Calculations on FeSi₄P₄ (P1) with DFT-HSE06 yield a unit cell volume (9 atoms) of 141.7 Å³.

With PET-MAD-S 1.6 (machine-learned potential), we obtain for trititanium aluminide (Ti₃Al) (P6₃/mmc) a unit cell volume of 133.3 Å³ and a number of atoms in the cell of 8.

Calculations on CsO₃Cl (P2₁/m) with MACE-MPA-0 (machine-learned potential) yield a unit cell volume of 240.1 Å³ and a number of atoms in the cell of 10.

With DFT-HSE06, we obtain for perovskite rubidium cobalt fluoride a unit cell volume (Z = 1) of 71.20 Å³.

Calculations on BaSI (Immm) with DFT-PBEsol yield a unit cell volume of 451.8 Å³ and a number of formula units Z of 4.

Calculations on Mg₃Zn₅O₈ (Amm2) with MACE-MPA-0 (machine-learned potential) yield a unit cell volume (32 atoms) of 394.6 Å³.

Calculations on GaInPAs (Ima2) with DFT-HSE06 yield a unit cell volume (32 atoms) of 777.9 Å³.

Calculations on CsPbI3 (I4/mcm) with SevenNet-l3i5 (machine-learned potential) yield a unit cell volume (20 atoms) of 1017 Å³.

Calculations on IrRu₃ (Pm-3m) with DFT-r2SCAN yield a unit cell volume (Z = 1) of 54.79 Å³.

Calculations on Ti₂MoCo₂Si₃ (Cmcm) with DFT-r2SCAN yield a unit cell volume of 420.8 Å³, a number of atoms in the cell of 32 and a volume per atom of 13.15 Å³.

With MACE-MPA-0 (machine-learned potential), we obtain for Y₂TaBiO₈ (I-4m2) a unit cell volume of 378.0 Å³, a number of atoms in the cell of 24 and a volume per atom of 15.75 Å³.

With DFT-r2SCAN, we obtain for IrPt₅ (C2/m) a unit cell volume of 181.3 Å³ and a number of formula units Z of 2.

With DFT-PBEsol, we obtain for PbSn3O8 (Cmmm) a unit cell volume (24 atoms) of 304.2 Å³.

Calculations on Li₂BaSnS₄ (I-42m) with r2SCAN+rVV10 yield a unit cell volume (Z = 2) of 377.1 Å³ and a volume per atom of 23.57 Å³.

With DFT-r2SCAN, we obtain for K4CrSe2Cl3 (R-3m) a unit cell volume (hexagonal axes) of 811.5 Å³ and a number of formula units Z of 3.

With PET-OMat-S (machine-learned potential), we obtain for RuNiGe₂ (Fm-3m) a unit cell volume (Z = 4) of 220.0 Å³.

Calculations on Tb₄CoSb₉ (C2/m) with DFT-PBE yield a unit cell volume of 1477 Å³ and a number of atoms in the cell of 56.

Calculations on yttrium tritelluride (YTe₃) (Cmcm) with revTPSS yield a unit cell volume (16 atoms) of 475.7 Å³.

With DFT-r2SCAN, we obtain for YSbSe (P4/nmm) a unit cell volume (6 atoms) of 152.7 Å³.

Calculations on CaHN (Pnma) with vdW-DF-cx yield a unit cell volume (Z = 4) of 132.8 Å³.

With DFT-r2SCAN, we obtain for Sc₃RhC₄ (C2/m) a unit cell volume of 370.9 Å³, a number of atoms in the cell of 32 and a volume per atom of 11.59 Å³.

Calculations on ScYAl₂O₆ (P-3m1) with MACE-MPA-0 (machine-learned potential) yield a unit cell volume (Z = 1) of 113.1 Å³.

With DFT-PBEsol, we obtain for V₆SnGe (Pm-3) a unit cell volume of 110.9 Å³ and a number of atoms in the cell of 8.

With DFT-PBE, we obtain for Ga₃NPAs (P3m1) a unit cell volume (6 atoms) of 112.0 Å³ and a volume per atom of 18.67 Å³.

With r2SCAN+U, we obtain for Li₂Ni₃RuO₈ (Pm) a unit cell volume of 133.4 Å³, a number of atoms in the cell of 14 and a volume per atom of 9.530 Å³.

With AM05, we obtain for Ti₅MoAl₂C₄ (P-3m1) a unit cell volume of 148.2 Å³ and a number of atoms in the cell of 12.

Calculations on SrLaIr₄Ge₄ (P4/mmm) with DFT-r2SCAN yield a unit cell volume (10 atoms) of 188.2 Å³.

With MACE-MPA-0 (machine-learned potential), we obtain for Ag₃SbO₃ (R3c) a unit cell volume (hexagonal axes, 42 atoms) of 647.7 Å³.

With DFT-PBE, we obtain for Cd₄S₃Se (P3m1) a unit cell volume (8 atoms) of 215.4 Å³.

Calculations on CdGa₄As₄Se (R3m) with DFT-HSE06 yield a unit cell volume (hexagonal axes) of 716.9 Å³, a number of formula units Z of 3 and a volume per atom of 23.90 Å³.

Calculations on tin monoxide (SnO) (F-43m) with MACE-MPA-0 (machine-learned potential) yield a unit cell volume (8 atoms) of 167.4 Å³.

With r2SCAN+U, we obtain for LiMg7V15AsO32 (P1) a unit cell volume (Z = 1) of 595.8 Å³ and a volume per atom of 10.64 Å³.